According to r2SCAN, FeCoIn (I4mm) has a cell volume V of 87.18 Å³ and a number of atoms in the cell of 6.
According to r²SCAN+rVV10, La$_{3}$SbSn (Cmmm, orthorhombic) has a cell volume V of 663.2 Å³ and a number of atoms in the cell of 20.
According to AM05, K$_{2}$O$_{6}$SbTa (Fm-3m, cubic) has a cell volume V of 513.1 Å³ and a number of atoms in the cell of 40.
According to SevenNet-l3i5 (machine-learned potential), Lu2HfN3 (P-3m1) has a cell volume V of 75.91 Å³, a number of atoms in the cell of 6 and a volume per atom of 12.65 Å³.
At the MS-B86bl level, Cd$_{2}$Mg$_{4}$Se$_{3}$Te$_{3}$ (P3m1, trigonal) shows a cell volume V of 375.9 Å³, a number of atoms in the cell of 12 and a volume per atom of 31.32 Å³.
At the PBEsol+D3(BJ) level, Br$_{2}$I$_{2}$Sn (C2/c, monoclinic) shows a cell volume V of 718.5 Å³ and a number of atoms in the cell of 20.
According to PBE, AuCuSn$_{8}$ (C222, orthorhombic) has a cell volume V of 510.1 Å³, a number of atoms in the cell of 20 and a volume per atom of 25.51 Å³.
At the PBEsol level, La$_{5}$SSe$_{4}$ (I4/mmm, tetragonal) shows a cell volume V of 534.3 Å³ and a number of formula units Z of 2.
At the r2SCAN level, GaMn$_{7}$N$_{2}$ (P4/mmm, tetragonal) shows a cell volume V (10 atoms) of 124.6 Å³.
At the r2SCAN level, GeIr$_{2}$Pd (P2$_{1}$/m, monoclinic) shows a cell volume V of 482.2 Å³ and a number of atoms in the cell of 32.
At the PBE level, gray tin (Sn) shows a cell volume V (8 atoms) of 292.1 Å³.
According to r2SCAN, C$_{3}$N$_{6}$Yb$_{2}$ (R-3c, rhombohedral) has a cell volume V (hexagonal axes, 66 atoms) of 1020 Å³.
At the r²SCAN+SOC level, CaGeZn (P6$_{3}$/mmc, hexagonal) shows a cell volume V of 129.7 Å³ and a number of atoms in the cell of 6.
According to vdW-DF2, Ca$_{3}$Nb$_{2}$O$_{8}$ (R-3m, rhombohedral) has a cell volume V (hexagonal axes) of 599.7 Å³ and a number of formula units Z of 3.
According to r²SCAN+rVV10, Hg$_{2}$S$_{6}$TaV$_{2}$ (P-1, triclinic) has a cell volume V (Z = 1) of 250.5 Å³.
According to r²SCAN+rVV10, ClGa$_{3}$Li$_{4}$O$_{12}$Si$_{3}$ sodalite has a cell volume V (Z = 2) of 604.4 Å³.
According to PET-MAD-S 1.6 (machine-learned potential), blue gold (AuIn$_{2}$) has a cell volume V (Z = 4) of 284.1 Å³.
According to r²SCAN+rVV10, C$_{3}$H$_{12}$Li$_{2}$N$_{6}$O$_{7}$S (C2/c, monoclinic) has a cell volume V (124 atoms) of 1105 Å³.
At the PET-OMat-S (machine-learned potential) level, AuCaPb$_{2}$ (P4/nmm, tetragonal) (remark: doubtful: it relaxed to a cell whose proportions differ from the given one's by over 8%) shows a cell volume V of 218.6 Å³, a number of atoms in the cell of 8 and a volume per atom of 27.33 Å³.
At the HSE12 level, ScMoV4 (F-43m) shows a cell volume V of 355.2 Å³ and a number of atoms in the cell of 24.
According to SevenNet-0+D3(BJ) (machine-learned potential), CdZnSeTe (R3m) has a cell volume V (hexagonal axes) of 340.6 Å³ and a number of formula units Z of 3.
At the r²SCAN+D3(BJ) level, AlIn$_{3}$N$_{5}$Sc (R3m, rhombohedral) shows a cell volume V (hexagonal axes) of 425.7 Å³ and a number of formula units Z of 3.
At the PBEsol level, HfSr$_{2}$Te$_{4}$ (Pbam, orthorhombic) shows a cell volume V of 470.7 Å³ and a number of atoms in the cell of 14.
According to r²SCAN+rVV10, La4AlTe3 (Pm-3m) has a cell volume V of 268.5 Å³ and a number of formula units Z of 1.
According to r2SCAN, LuNd$_{3}$ (Pm-3m, cubic) has a cell volume V of 134.8 Å³, a number of atoms in the cell of 4 and a volume per atom of 33.71 Å³.
According to r2SCAN, O$_{5}$Sc$_{3}$ (C2/c, monoclinic) has a cell volume V (64 atoms) of 724.5 Å³.
At the r2SCAN level, In7PAs6 (R3) shows a cell volume V (hexagonal axes, Z = 3) of 1179 Å³ and a volume per atom of 28.07 Å³.
At the HSE06 level, LiMnP (P4/nmm, tetragonal) shows a cell volume V of 102.0 Å³ and a number of atoms in the cell of 6.
At the r²SCAN+rVV10 level, BrIIn$_{2}$ (Amm2, orthorhombic) shows a cell volume V of 269.5 Å³ and a number of atoms in the cell of 8.
At the r2SCAN level, Au2GeSTe2 (P3m1) shows a cell volume V of 134.1 Å³, a number of atoms in the cell of 6 and a volume per atom of 22.35 Å³.
At the r²SCAN+U level, F$_{6}$FeMn (C2/c, monoclinic) shows a cell volume V of 807.7 Å³ and a number of formula units Z of 8.
According to PBEsol, MnNb (Pm-3m, cubic) has a cell volume V (2 atoms) of 27.74 Å³.